Formula; Symmetry; Theory; Plasma frequency [eV]; √⟨v_F²⟩ [×10⁵ m/s]; ρ_0 × λ [×10⁻¹⁶ Ω m²]; Smallest intraband plasma frequency [eV]; Plasma frequency along the direction where it is highest [eV]; Resistivity–mean free path product along the best axis [×10⁻¹⁶ Ω m²]
CoTeSe2; C2/m; DFT (r2SCAN); 3.98; 5.85; 20.3; 2.32; 4.67; 15.6
Zr3C2S; P63/mmc; DFT (r2SCAN); 3.17; 5.66; 29.5; 2.62; 3.41; 24.9
CaCuP2; Cmcm; DFT (r2SCAN); 6.11; 10.0; 14.0; 1.47; 8.71; 7.59
MgCo4P2; P42/mnm; DFT (r2SCAN); 2.66; 2.34; 17.9; 2.28; 3.29; 13.4
Ba2AgAu3Sb4; P-4m2; r²SCAN+rVV10; 3.93; 6.58; 23.1; 1.98; 4.60; 17.2
Ca3NiP2; Pnma; DFT (r2SCAN); 0.41; 1.28; 436; 0.21; 0.63; 213
TiPtZn2; P21/m; DFT (r2SCAN); 3.59; 4.33; 18.2; 3.00; 4.12; 15.1
Sc2Ti2CBi2; I4/mmm; DFT (r2SCAN); 1.87; 2.24; 33.8; 1.53; 2.02; 29.5